Calculated properties

CaZrP [P4/nmm], (100) facet, 6.2 Å thick layer by DFT (PBEsol) => WF 3.47 eV
Mg3(BO3)2 [R-3c] by DFT (r2SCAN) => mean Mg Bader volume 5.0 Å^3, mean B Bader volume 1.4 Å^3, mean O Bader volume 13.9 Å^3
CaRhIr2B2 [Cmmm] by DFT (r2SCAN) => real part ε1 of the complex permittivity for 633 nm light 8.3, imaginary part of the dielectric constant at a wavelength of 633 nm 14
Ti2RuIr [P4/mmm] by DFT (r2SCAN) => plasma frequency ωp 4.92 eV, root mean square (RMS) electron velocity on the Fermi surface 4.52 ×10⁵ m/s, λ × ρ0 9.94 ×10⁻¹⁶ Ω m², ħω_p,min 4.33 eV, largest principal value of ωp 5.94 eV, product of bulk resistivity and mean free path (ρ0λ) along the optimal axis 6.71 ×10⁻¹⁶ Ω m²
Sr4PdO6 [R-3c] by DFT (r2SCAN) => conduction-band Fröhlich electron–phonon coupling constant 4.35, electron polaron stabilization energy 226 meV, hole Fröhlich parameter αh 3.47, polaron binding energy Ep (holes) 176 meV, polaron-renormalised hole mass 3.8 m₀
half-Heusler ScNiBi, Sn_Bi by hybrid DFT (HSE06) => acceptor ionization energy (0/-) 0.01 eV, (0/-) thermodynamic transition level below the conduction band edge 0.25 eV
Sr3Sc2In9 [Immm] by DFT (r2SCAN) => number of 3d electrons per scandium atom in filled states 1.8, centre of gravity of the occupied Sc 3d states with respect to the Fermi energy -1.26 eV, number of 5s electrons per indium atom in filled states 1.2, centre of gravity of the occupied In 5s states with respect to the Fermi energy -5.70 eV, number of 5p electrons per indium atom in filled states 2.4, centre of gravity of the occupied In 5p states with respect to the Fermi energy -2.46 eV
MoP2O7 [P21/c] by r²SCAN+U => Pugh's ductility index (B/G) 2.37, longitudinal wave velocity 6.26 km/s, shear wave velocity 3.25 km/s, Debye velocity 3.64 km/s, Debye temp. 454 K, amorphous limit of the lattice thermal conductivity 1.2 W m⁻¹ K⁻¹
SrMg2Sb1.476As0.524 [P-3m1], randomly mixed alloy by r²SCAN+rVV10 => enthalpy of formation -0.98 eV/atom
Zr2Fe3Ge [P63/mmc] by DFT (r2SCAN) => NN Fe–Fe separation 2.44 Å, distance between the nearest iron and germanium atoms 2.56 Å, distance between the nearest zirconium and iron atoms 2.94 Å
AuPdIn [C2/m] by MACE-MPA-0 (machine-learned potential) => bulk elastic modulus 107 GPa
C3H6N8O [P21/c], pressurized to 1 GPa by rVV10 => wavenumber of the lowest-lying optical phonon at the Brillouin zone centre (negative if imaginary) 54.03 1/cm
ScGaAl2N4 [P2/m] by hybrid DFT (HSE06) => calculated direct gap Eg,dir 3.136 eV, directional harmonic mean hole mass ⟨1/mh*⟩⁻¹ 0.553 m₀
Zr3Ta6BC2 [C2/m] by vdW-DF-cx => density of states within about 0.4 eV of the Fermi energy 0.590 states/eV per atom
Ag2SnTe2S [Cmc21], positive charge carriers (holes) by HSE06 with spin–orbit coupling => Seebeck coefficient at 300 K and a carrier concentration of 1e+18 cm⁻³ 593 μV/K, Seebeck coefficient at 300 K and a carrier concentration of 1e+19 cm⁻³ 395 μV/K, Seebeck coefficient at 300 K and a carrier concentration of 1e+20 cm⁻³ 199 μV/K, Seebeck coefficient at 300 K and a carrier concentration of 1e+21 cm⁻³ 38 μV/K
CrTaSe5 [P21/m] by r²SCAN+rVV10 => M_tot (monolayer) 2.82 μB per formula unit, vertical distance between the top and bottom atoms of a layer 7.67 Å, bulk layer spacing d 8.16 Å, shortest interlayer contact distance d_min 3.13 Å
GaMoSbO6 [P42nm] by r²SCAN and HSE06 => ε_inf 4.82, ionic contribution to the dielectric constant 10.2, optical index n 2.20, birefringence Δn 0.152, optical reflectivity at photon energies below Eg 0.140, high-frequency polarizability α∞ 13.3 Å³ per formula unit
Zr2TiSe6 [C2/m], positive charge carriers (holes) by HSE06 with spin–orbit coupling => peak relaxation-time-normalized power factor at 300 K with S at least 100 μV K⁻¹ in absolute value 6.5 ×10¹⁰ W/(m K² s)
YPd2Al [P63/mmc], pressurized to 3 GPa by hybrid DFT (HSE06) => wavenumber of the lowest-lying optical phonon at the Brillouin zone centre (negative if imaginary) 77.02 1/cm
RbNbS3 [Cmc21], (010) facet, 6.1 Å thick layer by hybrid DFT (HSE06) => calculated direct gap Eg,dir 0.896 eV
Sr2Mg5Ag5 [Pmmm] by BEEF-vdW => enthalpy of formation -0.22 eV/atom
Ba2Ir2SnSi [P4mm], Sb_Sn, 1 out of 4 by HISS => density of states within about 0.4 eV of the Fermi energy 0.462 states/eV per atom
CaNpVO6 [C2/c] by DFT (r2SCAN) => magnetic moment 0.00 μ_B/atom
CaIn2P2 [P63/mmc], As_P, under the most favorable growth conditions for the defect by r²SCAN with HSE06 band edges => formation energy for EF in the middle of the band gap 0.02 eV